{"formula": "HgMg7O18Ta4", "sg": "P3, trigonal", "xc": "DFT (r2SCAN)", "magnetic moment per atom [μB/atom]": 0.0}
{"formula": "trigonal F6GeK2", "xc": "HSE06+D3", "magnetic moment per atom [μB/atom]": 0.0}
{"formula": "Ca2NiO6Sb", "sg": "P-1, triclinic", "xc": "r2SCAN+U", "remark": "the magnetic order is undecided", "magnetic moment per atom [μB/atom]": 0.1}
{"formula": "CsRb2As", "sg": "Pmmn", "xc": "DFT (r2SCAN)", "magnetic moment per atom [μB/atom]": 0.0}
{"formula": "GeSe4SrZn", "sg": "I222, orthorhombic", "xc": "DFT (r2SCAN)", "magnetic moment per atom [μB/atom]": 0.0}
{"formula": "Li4Pt5O12", "sg": "P-1", "xc": "DFT (r2SCAN)", "magnetic moment per atom [μB/atom]": 0.0}
{"formula": "F3FeNa4O2", "sg": "P2_1/m, monoclinic", "xc": "r2SCAN+U", "remark": "the magnetic order is undecided", "magnetic moment per atom [μB/atom]": 0.5}
{"formula": "B6ScW2", "sg": "P6/mmm, hexagonal", "xc": "DFT (r2SCAN)", "magnetic moment per atom [μB/atom]": 0.0}
{"formula": "EuPaS4", "sg": "I4_1/amd, tetragonal", "xc": "DFT (r2SCAN)", "magnetic moment per atom [μB/atom]": 0.0}
{"formula": "BaInPF", "sg": "R-3m", "xc": "DFT (r2SCAN)", "magnetic moment per atom [μB/atom]": 0.0}
{"formula": "Ag2AlBS4", "sg": "I-42m, tetragonal", "xc": "DFT (r2SCAN)", "magnetic moment per atom [μB/atom]": 0.0}
{"formula": "OSeZr", "sg": "P4/nmm, tetragonal", "xc": "DFT (r2SCAN)", "magnetic moment per atom [μB/atom]": 0.0}
{"formula": "Al2CuGd", "sg": "R-3m, rhombohedral", "xc": "DFT (r2SCAN)", "magnetic moment per atom [μB/atom]": 1.9}
{"formula": "Zr3V3Si2B", "sg": "P-62m", "xc": "DFT (r2SCAN)", "magnetic moment per atom [μB/atom]": 0.0}
{"formula": "Ba2BiNbO6", "sg": "R-3, rhombohedral", "xc": "hybrid DFT (HSE06)", "magnetic moment per atom [μB/atom]": 0.0}
{"formula": "CrKO2", "sg": "I-42d, tetragonal", "xc": "DFT (r2SCAN)", "magnetic moment per atom [μB/atom]": 0.8}
{"formula": "BrF3", "sg": "Cmc2_1, orthorhombic", "xc": "r2SCAN+rVV10", "magnetic moment per atom [μB/atom]": 0.0}
{"formula": "Hf2SnB2", "sg": "P-6m2", "xc": "DFT (r2SCAN)", "magnetic moment per atom [μB/atom]": 0.0}
{"formula": "InGaS3", "sg": "Cc", "xc": "DFT (r2SCAN)", "magnetic moment per atom [μB/atom]": 0.0}
{"formula": "CdCu2F8Ge", "sg": "Cmmm, orthorhombic", "xc": "r2SCAN+D4", "magnetic moment per atom [μB/atom]": 0.0}
{"formula": "F4ScTl", "sg": "Cmcm, orthorhombic", "xc": "r2SCAN0", "magnetic moment per atom [μB/atom]": 0.0}
{"formula": "Cs4Sb2Sr", "sg": "R-3m, rhombohedral", "xc": "DFT-PBE", "magnetic moment per atom [μB/atom]": 0.0}
{"formula": "HKO", "sg": "Cmc2_1, orthorhombic", "xc": "DFT (r2SCAN)", "magnetic moment per atom [μB/atom]": 0.0}
{"formula": "wurtzite FLi", "xc": "DFT-PBEsol", "magnetic moment per atom [μB/atom]": 0.0}